First-principles data

| Formula | Symmetry | Method | Remark | Result |
|---|---|---|---|---|
| AlPd3 | Pm-3m | r²SCAN | - | unit cell volume 58.04 Å³; number of atoms in the cell 4 |
| Sn3GeC10 | R3m | r²SCAN | - | unit cell volume (hexagonal axes) 470.9 Å³; number of atoms in the cell 42 |
| C3Ge3PbSi5 | P3m1 | r²SCAN | - | unit cell volume (Z = 1) 192.4 Å³ |
| delafossite AgO2Sc | R-3m | HSE06 | - | unit cell volume (hexagonal axes, Z = 3) 166.2 Å³ |
| Li3Mg2TaO6 | C2/m | r²SCAN | - | unit cell volume 225.4 Å³; number of atoms in the cell 24 |
| Br2Hg5 | C2/m | r²SCAN+rVV10 | - | unit cell volume (Z = 2) 392.0 Å³ |
| CaGe2Ni | Cmcm | r²SCAN | - | unit cell volume (Z = 4) 291.4 Å³ |
| β-MgMoO4 | C2/m | optB86b-vdW | - | unit cell volume 650.4 Å³; number of formula units Z 8 |
| AlC2TeTi4 | P-6m2 | GGA-PBEsol | - | unit cell volume 113.7 Å³; number of formula units Z 1; volume per atom 14.21 Å³ |
| YAuF6 | C2 | r²SCAN | - | unit cell volume 438.1 Å³; number of atoms in the cell 32 |
| GeBrF | Pna21 | r²SCAN+rVV10 | - | unit cell volume 275.6 Å³; number of formula units Z 4 |
| In2TaTi5 | I4/mmm | PET-OMAD-S (machine-learned potential) | - | unit cell volume 283.1 Å³; number of atoms in the cell 16 |
| Ge2HfO8Zr | C222 | GGA-PBE | - | unit cell volume 305.3 Å³; number of formula units Z 2 |
| HgS2Tl2 | Cmce | rev-vdW-DF2 | - | unit cell volume (Z = 4) 614.6 Å³ |
| FRb | R3m | LDA | - | unit cell volume (hexagonal axes, Z = 6) 241.9 Å³ |
| As2Cl9Rb3 | P63/mmc | r²SCAN | - | unit cell volume (28 atoms) 807.2 Å³ |
| NbO4V | P2/m | GGA-PBE | not the ground state | unit cell volume 66.90 Å³; number of atoms in the cell 6 |
| B4NbZr | Immm | r²SCAN | - | unit cell volume 116.7 Å³; number of atoms in the cell 12 |
| F5MnMo | C2/c | r²SCAN | - | unit cell volume 401.2 Å³; number of formula units Z 4; volume per atom 14.33 Å³ |
| LiAsO2 | P21/m | LDA | doubtful: it relaxed to a cell whose proportions differ from the given one's by over 8% | unit cell volume (8 atoms) 95.76 Å³; volume per atom 11.97 Å³ |
| PbSi7 | P-43m | r²SCAN+rVV10 | - | unit cell volume 175.8 Å³; number of atoms in the cell 8 |
| Br2IV | P-1 | r²SCAN+U+rVV10 | - | unit cell volume 243.2 Å³; number of atoms in the cell 8 |
| B2Ta3 | P4/mbm | r²SCAN | - | unit cell volume 125.6 Å³; number of atoms in the cell 10 |
| BaPdO3 | P63/mmc | r²SCAN | - | unit cell volume 148.1 Å³; number of atoms in the cell 10 |
| InAl5N6 | R3 | SevenNet-l3i5 (machine-learned potential) | - | unit cell volume (hexagonal axes, Z = 3) 409.7 Å³ |
| ordered CsNaSe0.5Te0.5 | P4mm | r²SCAN+D3(BJ) | - | unit cell volume 216.8 Å³; number of atoms in the cell 6; volume per atom 36.13 Å³ |
| AlCd3In4 | I4/mmm | r²SCAN+rVV10 | - | unit cell volume 366.9 Å³; number of formula units Z 2; volume per atom 22.93 Å³ |
| B2 MgRh | - | GGA-PBE | - | unit cell volume 30.47 Å³; number of atoms in the cell 2 |
| PtAl4Si | P4/mmm | r²SCAN | - | unit cell volume (6 atoms) 104.2 Å³ |
| AlSe | P-6m2 | r²SCAN+rVV10 | - | unit cell volume (Z = 4) 199.9 Å³; volume per atom 24.99 Å³ |
| AlHf2Li2PtRhSn | R3m | r²SCAN | - | unit cell volume (hexagonal axes) 383.5 Å³; number of formula units Z 3 |
| fluorite-type CoSi2 | Fm-3m | r²SCAN | - | unit cell volume (12 atoms) 150.1 Å³ |